Calculated properties

P-3m1 Pr2O2S(0001)/Fm-3m KI(100) was studied in r2SCAN+rVV10 with HSE06 band edges (remark: 4f levels left out), where its valence band offset E_v(Pr2O2S) − E_v(KI) equals 0.623 eV and its conduction band offset E_c(Pr2O2S) − E_c(KI) equals -0.212 eV.

A two-dimensional crystal of In2Ga2S3Se (Cm) (1-layer) was studied in LDA (remark: doubtful), where its E_vac − E_CBM equals 4.7 eV.

Within HSE06, Ag2In2SeS3 (C2) is found to have a calculated energy band gap of 1.3 eV.

Mg2Zn3Te2O3 (P1) was studied in r2SCAN, where its formation energy per atom equals -1.4 eV/atom.

tetragonal MoGe2 was studied in HSE06, where its elastic stiffness c33 equals 397.8 GPa, its elastic stiffness c44 equals 173.3 GPa, its Poisson's ratio (Voigt–Reuss–Hill average) equals 0.170, its longitudinal acoustic velocity (polycrystalline average) equals 6.667 km s⁻¹, its transverse acoustic velocity v_T in polycrystalline form equals 4.204 km s⁻¹ and its Debye temperature from elastic wave velocities equals 560.5 K.

Within r2SCAN, ordered FeAs0.5P1.5 (Pm) (remark: signs depend on the cell's orientation) is found to have a second-order nonlinear coefficient d11 of 92.6 pm/V, a second-order nonlinear coefficient d31 of 28.0 pm/V, a second-order nonlinear coefficient d13 of 25.7 pm/V, a second-order nonlinear coefficient d12 of 15.0 pm/V, a second-order nonlinear coefficient d33 of 10.5 pm/V and a second-order nonlinear coefficient d32 of 6.07 pm/V.

LaGa3Ge (Cmcm) was studied in r2SCAN, where its DOS at E_F equals 0.37 per eV per atom.

ordered TiGe0.25Si1.75 (I2_12_12_1) (evaluated at temperature T = 300 K) was studied in r2SCAN, where its third- to second-order force ratio F_3/F_2 in percent at classical thermal displacements equals 15, its percentage contribution of four-phonon processes to the scattering of heat-carrying phonons equals 5 and its Wigner coherence term as a percentage of total κ_L equals 4.